| compound | space group | theory | result |
|---|---|---|---|
| hexagonal CaCuSb | P63/mmc | r2SCAN | Cu NQCC (absolute value) 38.6 MHz; highest-frequency Cu NQR line 19.3 MHz; main component Vzz of the EFG tensor at Sb -4.96 ×10²¹ V/m²; quadrupole asymmetry parameter for antimony 0.00; Sb NQCC (absolute value) 65.1 MHz; highest-frequency Sb NQR line 19.5 MHz |
| rhombohedral KLaTeS | R3m | r2SCAN+rVV10 | La NQCC (absolute value) 24.6 MHz; highest-frequency La NQR line 5.27 MHz; main component Vzz of the EFG tensor at Te 2.81 ×10²¹ V/m²; quadrupole asymmetry parameter for tellurium 0.00; main component Vzz of the EFG tensor at S -0.165 ×10²¹ V/m²; quadrupole asymmetry parameter for sulfur 0.00 |